| crystal | space group | system | functional | remark | magnetic moment [μB/atom] |
|---|---|---|---|---|---|
| C4H12Br2CuN20 | P4nc | - | HSE06+D3(BJ) | - | 0.03 |
| Al2V3S6 | P-31c | - | DFT (r2SCAN) | - | 0.00 |
| Sc3Co2Al4 | P-6 | spins antiparallel between neighbouring (0001) planes | TPSS | - | 0.06 |
| Fe5Co | P-3m1 | - | DFT (r2SCAN) | - | 2.50 |
| Tl4MnSnF12 | R-3m | (0001) plane strained biaxially by +0.5% | DFT (PBEsol) | - | 0.17 |
| BaCaMn8As4 | P2/m | - | hybrid DFT (HSE06) | - | 2.42 |
| MnFe | Cmmm | (010) plane strained biaxially by +1.2% | DFT (PBEsol) | doubtful | 0.01 |
| Ba3Al2P4 | Pnma | - | DFT (r2SCAN) | - | 0.00 |
| SrCuBi | P6_3/mmc | - | DFT (r2SCAN) | - | 0.00 |
| In2CrF5 | P-1 | - | r2SCAN+U+rVV10 | - | 0.38 |
| CsSrVF6 | Imma | - | r2SCAN+U | - | 0.00 |
| Y4CN | C2/m | - | DFT (r2SCAN) | the magnetic order is undecided | 0.00 |
| Re4Fe2PtCo3 | P4mm | - | hybrid DFT (HSE06) | - | 1.18 |
| PdPt2AuO6 | Cmmm | - | DFT (r2SCAN) | - | 0.00 |
| Hf3O5 | P-1 | - | DFT (r2SCAN) | - | 0.00 |
| GaMoO3 | R-3 | - | hybrid DFT (HSE06) | - | 0.60 |